DFT results

a-HfSiOxNy (Hf:Si = 91:9, O:N = 78:22) by r2SCAN+rVV10 (remark: a learned potential made the glass) → average Born effective charge of Hf 4.86 e, average Born effective charge of N -3.05 e, average Born effective charge of O -2.51 e, average Born effective charge of Si 3.44 e
CaGa2Al4 (P4_2/mnm) by r²SCAN → average net Bader charge per Ca atom 1.37 e, average net Bader charge per Ga atom -2.12 e, average net Bader charge per Al atom 0.72 e
AuVSe2 (P6_3/mmc) by r²SCAN → energy above the convex hull 69 meV/atom, atomization energy per atom 3.88 eV atom⁻¹, density 8.08 g/cm³, formation energy with SOC -0.582 eV atom⁻¹
LaAu9Zn3 (C2/m) by r²SCAN → E_f -0.38 eV atom⁻¹
PdSnF6 (P-31c) by r²SCAN → energy above the convex hull 6 meV/atom, atomization energy per atom 3.80 eV atom⁻¹, density 5.12 g/cm³, formation energy with SOC -2.217 eV atom⁻¹
YOI on Bi2Se3 by HSE06 with r2SCAN's spin-orbit shift → calculated bandgap of Bi2Se3 0.915 eV, calculated bandgap of YOI 4.44 eV
TaMoSe4 (Pmma), sheet, 3 layers by HSE06+D3(BJ) → calculated energy gap 0.00 eV
CoNi4Ru (C2/m) by r²SCAN → bulk modulus K 223 GPa
Ni3S (Cmcm) by r²SCAN → lowest zone-center optical phonon frequency (negative if imaginary) 81.34 1/cm
CoHf3S6 (R-3) by r2SCAN with spin–orbit coupling → spin magnetization 0.11 T
Pt5Cd4In8 (Amm2), (051) surface by r²SCAN → surface energy γ 0.80 J m⁻²
trichloroethane (Pnma) by r2SCAN+rVV10 → energy above the convex hull 167 meV/atom, atomization energy per atom 3.60 eV atom⁻¹, density 1.79 g/cm³
Ta2V3P2 (C2/m) by r²SCAN → unscreened Drude ħω_p 3.36 eV, minimum principal-axis bare plasma energy ħω_p,min 3.18 eV, energy of the lowest-lying plasmon 21.76 eV, plasmonic quality factor −ε1/ε2 at 633 nm 0.01, solar absorptance of an opaque sample 41 %, visible transmittance T_vis at a film thickness of 10 nm 21 %
ordered Mg0.75Cd0.25Te (P-4m2) by r2SCAN+rVV10 → square root of the per-axis mean-square displacement (MSD) of Mg at 298 K 0.141 Å, square root of the per-axis mean-square displacement (MSD) of Cd at 298 K 0.151 Å, square root of the per-axis mean-square displacement (MSD) of Te at 298 K 0.130 Å
CuCo3O7 (P-1), gap: HSE06, wavelength: 365, period: 100, width: 30, height: 150 by r2SCAN, with independent particles → film RI at 365 nm 2.50, imaginary part of the film's refractive index at 365 nm 1.93
β-mercurous molybdate by r2SCAN+rVV10 shifted to the HSE06 gap → RI (long-wavelength limit) 2.31, ε∞ 5.35, index of refraction at 589 nm 2.47, long-wavelength birefringence 0.206, Δn(589 nm) 0.280, optical absorption edge at 1 μm⁻¹ (direct transitions only) 2.75 eV
Ti3PtO (I4/mcm) by r²SCAN → Ti 3d PDOS at EF (states/eV/Ti atom) 1.01, Pt 5d PDOS at EF (states/eV/Pt atom) 0.32, O 2p PDOS at EF (states/eV/O atom) 0.038
RaZn(CO3)F2 (P63/m) by r²SCAN → energy above the convex hull 0.0 meV/atom, atomization energy per atom 5.15 eV atom⁻¹, density 6.13 g/cm³, formation energy with SOC -2.548 eV atom⁻¹
molybdenite (molybdenum disulfide) (P6_3/mmc), chromium interstitial (Cr_{i}) by r2SCAN+rVV10 with HSE06 band edges (remark: further charges may be stable) → number of unpaired electrons (q = +2) 4, number of unpaired electrons (q = +1) 5
AgCdInS3 (Cm) by r2SCAN+rVV10 and r2SCAN → ν of the strongest IR band 225 1/cm, integrated IR intensity (strongest peak) 259 km/mol, sum of infrared (IR) band intensities 1596 km/mol, highest polar LO phonon frequency 356 1/cm
cubic PbS(100) grown on orthorhombic LaAsTe(101) by r2SCAN+rVV10 with HSE06 band edges → barrier height for holes going from PbS to LaAsTe -0.514 eV, barrier height for electrons going from LaAsTe to PbS -0.526 eV
Zn2GeSiN4 (P21), Al on Zn's site, site 2a at 0.41 0.5 0.88 by HSE → donor level (+1/0) above Ev 4.12 eV, donor level (+1/0) below Ec 0.04 eV
ScNb(PO4)2(SO4) (Cc) by r2SCANh → volume 14.5 Å^3/atom
Ru2Si (Cm) by r²SCAN → E_f -0.35 eV atom⁻¹